compound & space group & system & theory & remark & result & experiment \\
\hline
Cu2PS4 & I-42m & - & r²SCAN & - & mean Bader charge (Cu) 0.64 e; mean Bader charge (P) 1.46 e; mean Bader charge (S) -0.68 e & - \\
tetrapotassium divanadate (K4V2O7) & C2/m & - & r²SCAN & - & hole mass (normal to the bc plane) 4.6 m_e; hole mass (along b) 5.1 m_e; hole mass (along c) 9.9 m_e & - \\
C32H26CuN8O10 & P-1 & - & r2SCAN+rVV10 & - & formation energy -0.27 eV/atom & - \\
SrAlO4B & Pccn & - & HSE06 & - & calculated band gap 6.49 eV & - \\
YNaP2S6 & P-1 & - & r²SCAN & - & strongest infrared line 604 cm-1; strongest infrared line's intensity 958 km/mol; total infrared intensity 2989 km/mol; highest polar longitudinal frequency 638 cm-1 & - \\
InTaO2 & R-3m & - & r²SCAN & - & formation energy -1.81 eV/atom & - \\
Co3Si & Cmcm & (110) surface, 14.2 Å film & N12 & - & magnetic moment 0.73 μB/atom & - \\
B2 AlIr & Pm-3m & - & r²SCAN & - & shear modulus 131 GPa; Young's modulus 335 GPa & - \\
SnIn2Te & I-42d & free holes & HSE06 with spin–orbit coupling & - & highest power factor over relaxation time (300 K) 5.0 ×10¹⁰ W/(m K² s); highest power factor over relaxation time (600 K) 18 ×10¹⁰ W/(m K² s); highest power factor over relaxation time (900 K) 32 ×10¹⁰ W/(m K² s) & - \\
Y4SiTeSe2 & P2/m & - & r2SCAN+rVV10 & - & resistivity times mean free path along worst axis 33.5 ×10⁻¹⁶ Ω m² & - \\
MgCdTe2 & R3m & Te vacancy, site 3a at 0 0 0.88 & HSE06 & - & transition level above valence band (+2/0) 1.24 eV; transition level below conduction band (+2/0) 0.98 eV; transition level above valence band (0/-1) 1.94 eV; transition level below conduction band (0/-1) 0.28 eV; transition level above valence band (-1/-2) 1.96 eV; transition level below conduction band (-1/-2) 0.25 eV & - \\
Nb2TaMo & Fm-3m & - & PBEsol & - & volume 16.9 Å³/atom & - \\
Chevrel phase Mo6CaSe8 & - & Se-site Te (next to 1 Ca and 3 Mo), 1 in 16 & r²SCAN & - & density of states within about 0.4 eV of the Fermi level 0.377 states/eV per atom & - \\
Mn4Be3Ge3O12Se & P-43n & - & r2SCAN+U & - & magnetic moment 0.00 μB/atom & - \\
zirconium digermanide (ZrGe2) & Cmcm & - & PBEsol with the coupling to phonons & - & Sommerfeld coefficient γ 2.64 mJ/(mol K²) & - \\
CuCd2GaTe4 & I-4 & - & r²SCAN & - & bulk modulus 47 GPa & - \\
TlAg(SeO3)2 & C2/c & - & r²SCAN & - & electrons per atom (filled shells, Tl 6s) 0.8; band centre from the valence band top (filled shells, Tl 6s) -6.32 eV; electrons per atom (filled shells, Tl 6p) 0.8; band centre from the valence band top (filled shells, Tl 6p) -4.48 eV; electrons per atom (filled shells, Ag 4d) 9.9; band centre from the valence band top (filled shells, Ag 4d) -1.74 eV & - \\
HP-Bi2O3 & P31c & -0.8% biaxial strain in the (0001) plane & r²SCAN & - & lattice constant a 7.741 Å; lattice constant c 6.095 Å; density 9.785 g/cm³; mean distance to the nearest neighbour 2.123 Å; shortest distance from O to its first shell of neighbours 2.118 Å; longest distance from O to its first shell of neighbours 2.421 Å & unstrained Bi2O3 (P21/c): density = 9.33 g/cm³ (296.45 K) \\
InZnLaTe3 & P21/m & - & r2SCAN+rVV10 & - & mean Bader charge (La) 1.70 e; mean Bader charge (Zn) 0.54 e; mean Bader charge (In) 0.58 e; mean Bader charge (Te) -0.94 e & - \\
AuMg3Ba4 & P4/mmm & - & r²SCAN & - & nearest neighbours (Ba–Au) 3.51 Å; nearest neighbours (Ba–Mg) 3.74 Å & - \\
Ga2GeSe & I-42d & (110) surface, ending in Ga over GeSe, from the bulk band edges & r²SCAN & - & surface electron affinity 4.25 eV & - \\
HgCd2Te3 & Pmn21 & (100) surface, 9.2 Å film & PBEsol & - & surface ionization energy 5.14 eV & - \\
GaCdAsS & Pmn21 & - & DD-r2SCANH with spin-orbit coupling & - & calculated band gap 1.68 eV & - \\
SrAlInGe2O8 & P3 & - & PBEsol & doubtful & hole mass (harmonic mean over directions) 6.269 m_e & - \\